| crystal | space group | case | functional | remark | result |
|---|---|---|---|---|---|
| Li4CdO3 | R-3m | - | r2SCAN meta-GGA | - | mean electron effective mass 0.64 electron masses |
| LaFeCuAl₅ | Imm2, No. 44 | +6.75% shear strain between [001] and [010] | mBEEF | - | density of states within about 0.2 eV of the Fermi level 0.487 states/eV per atom |
| CaMgAg | Pnma, No. 62 | - | r2SCAN meta-GGA | without LO-TO splitting | highest zone-center phonon frequency 224 cm⁻¹ |
| TaRhCo | P6₃/mmc, No. 194 | +3% biaxial strain in the (0001) plane | DFT (PBEsol) | - | lowest optical phonon at the zone centre (negative if imaginary) 74.56 cm⁻¹ |